Task: estimate the r²SCAN result for MgHfIrZn (F-43m).
Answer: near-Fermi-level density of states (DOS, window half-width ≈ 0.2 eV) 0.512 states/eV per atom, Fermi velocity averaged over the Fermi surface 5.217 10⁵ m/s, directionally averaged bare plasma frequency 4.829 eV and product of resistivity and electron mean free path, averaged over directions 11.44 10⁻¹⁶ Ω m²

Task: estimate the Boltzmann equation in r²SCAN+rVV10 result for CuGa2AsSe2 (I-4m2, no. 119).
Answer: κph anisotropy ratio (max/min, 300 K, r2SCAN-BTE) 1.45, minimum over directions of the lattice thermal conductivity κl at room temperature from r2SCAN Boltzmann transport 8.14 W m-1 K-1, mean phonon Γ/ω (r2SCAN+vdW, 300 K) 1.5 % and κl,avg (300 K, phonon BTE, r2SCAN) 10.55 W m-1 K-1

Q: What does r²SCAN give for Ag2InBS4 (I-4, no. 82) (T/K = 300)?
A: The median MFP of heat-carrying phonons is 3.7 nm, the median group velocity vg of the heat carriers is 1.3 km s⁻¹ and the median lifetime of heat-carrying phonons is 3.5 ps.

Q: What does LDA give for CdZnSe2 (Pna21, no. 33) (remark: doubtful: it includes the strain energy of another functional's geometry)?
A: The heat of formation is -0.5 eV/atom.

Q: What does PBEsol+DMFT give for Ti3ZnCo2 (P4/mmm, no. 123)?
A: The largest lasting magnetic moment of any d shell in the paramagnetic regime is 0.363 Bohr magnetons, the highest instantaneous on-site magnetic moment of the d electrons is 1.677 Bohr magnetons and the QP mass enhancement is 1.453.

Q: What does r²SCAN give for TaIrPd (Cmcm, no. 63)?
A: The tantalum 5d density of states at the Fermi energy per eV per tantalum atom is 0.43, the iridium 5d density of states at the Fermi energy per eV per iridium atom is 0.22 and the palladium 4d density of states at the Fermi energy per eV per palladium atom is 0.079.

Q: What does r²SCAN+U+rVV10 give for KDyVCl6 (P-31c, no. 163) (remark: 4f levels left out)?
A: The energy above the ground-state hull is 29 meV/atom, the density ρ is 3.03 g/cm^3 and the μ_net without 4f moments is 3 μB per formula unit.

Q: What does r²SCAN+rVV10 give for CsCaScBr6 (P312, no. 149)?
A: The average Cs Bader charge is 0.88 e, the average Ca Bader charge is 1.56 e, the average Sc Bader charge is 1.94 e and the average Br Bader charge is -0.73 e.

Task: estimate the r²SCAN+rVV10 result for La4Bi2AsN2 (C2/m).
Answer: CIE L* 61, CIE a* -2, CIELAB b* -5 and CIELAB chroma C* 5

Q: What does r²SCAN give for ScHf4Rh5 (P4/mmm, no. 123)?
A: The real part of the dielectric function at 633 nm is -3.9 and the ε2 at 633 nm is 7.2.

Task: estimate the r²SCAN+U result for Sr3BiMn2Ti2O12 (C2/m, no. 12).
Answer: mean atomic volume 12 Å^3/atom

Q: What does r²SCAN give for Sr4CuAgN2 (Amm2, no. 38)?
A: The mean atomic volume is 24 Å^3/atom.

Q: What does r²SCAN give for half-Heusler TiPtGe (F-43m)?
A: The ε(0) is 22.

Task: estimate the r²SCAN result for Tl6TeO6 (R-3, no. 148).
Answer: electron density-of-states effective mass 2.6 m_0, conduction-band effective DOS at room temperature 1.1e+20 cm⁻³, energy of the next conduction band above the lowest one 0.72 eV, hole effective mass 1.9 m_0, mdh* 6.1 m_0 and valence band effective density of states Nv at room temperature 3.8e+20 cm⁻³

Task: estimate the r²SCAN result for AcGaWO6 (P312, no. 149).
Answer: Vzz(W) 1.04 ×10²¹ V/m², W-site field-gradient asymmetry parameter 0.00, Vzz(O) 1.89 ×10²¹ V/m², O-site field-gradient asymmetry parameter 0.60, modulus of the oxygen nuclear quadrupole coupling e²Qq/h 1.17 MHz and O NQR frequency ν_NQR (highest line) 0.331 MHz

Q: What does r²SCAN give for BaMgBe2Cl8 (R-3, no. 148)?
A: The energy offset between the first and second valence bands is 0.00 eV.

Task: estimate the HSE result for Fe3CoGa (Cm, no. 8).
Answer: computed E_gap 0.0 eV

Q: What does GGA-PBEsol give for Sr3Sc2O6 (I4/mmm, no. 139)?
A: The stiffness matrix element C13 is 64.77 GPa, the stiffness matrix element C33 is 184.8 GPa, the stiffness matrix element C44 is 48.08 GPa, the polycrystalline Poisson's ratio ν (Hill average) is 0.296, the polycrystalline longitudinal sound velocity is 6.293 km s⁻¹ and the transverse sound velocity vt of the polycrystalline aggregate is 3.385 km s⁻¹.

Task: estimate the r²SCAN, from the optical spectrum result for FeRh4Si2 (R-3m, no. 166).
Answer: ħω_p (Drude) 4.14 eV

Q: What does r²SCAN give for TlPb (R-3m, no. 166)?
A: The incompressibility is 38 GPa.

Task: estimate the r²SCAN result for La3BiSn4O14 (R-3m).
Answer: m* of holes parallel to the (001) plane 2.9 m_0 and hole effective mass along [001] 3.0 m_0

Task: estimate the r²SCAN result for Tl2CaOsO6 (C2/m).
Answer: energy above the ground-state hull 0.0 meV/atom, cohesive energy 4.64 eV/atom, density ρ 8.41 g/cm^3 and E_form (SOC) -1.459 eV/atom

Task: estimate the r²SCAN result for Sc6Cu5In (Cmmm).
Answer: In 5p PDOS per atom integrated over occupied states 3.0 and centre of gravity of the occupied In 5p states with respect to the Fermi energy -2.31 eV

Q: What does a fit to the RPA's screening (on r²SCAN's bands) give for Ba2S3 (C2/c)?
A: The inverse screening radius is 1.23 Å⁻¹.

Q: What does r²SCAN+U give for nickel orthoborate kotoite (T/K = 300)?
A: The 3rd-order/2nd-order force ratio in percent for thermal displacements with classical statistics is 14, the four-phonon scattering as a percentage of all scattering of heat-carrying phonons is 4 and the percentage contribution of tunneling to thermal conductivity is 3.

Q: What does HSE give for LiLuSn (P63mc, no. 186)?
A: The computed E_gap is 0.0 eV.

Q: What does r²SCAN+D3(BJ) give for Bi2Te3-type indium(III) telluride (R-3m, no. 166) (-1.2% [0001] uniaxial strain)?
A: The average Poisson strain is 0.237 %.

Task: estimate the GGA-PBEsol result for GeSi5C5Sn (P3m1, no. 156) (biaxial ε∥ = -0.8%, (0001) plane).
Answer: near-Fermi-level density of states (DOS, window half-width ≈ 0.4 eV) 0.132 states/eV per atom, strain energy 2.037 meV/atom and direction-averaged in-plane stress σip (positive for tension) -3.263 GPa

Q: What does r²SCAN give for YPt3P (P4mm, no. 99)?
A: The width of the hyperbolic region is 0.00 eV and the average imaginary part of the interband relative permittivity (800–2500 nm) is 39.

Q: What does r²SCAN give for beta-gallium(III) selenide (Cc, no. 9)?
A: The mean static relative permittivity εs is 10.5, the average polar optical phonon (POP) energy is 26 meV and the average phonon energy is 20 meV.

Task: estimate the r²SCAN+U result for Bi2CoFeO6 (P4mm).
Answer: mean atomic volume 13 Å^3/atom

Task: estimate the r²SCAN result for CuZnSb2 (P-3m1, no. 164).
Answer: heat of formation 0.1 eV/atom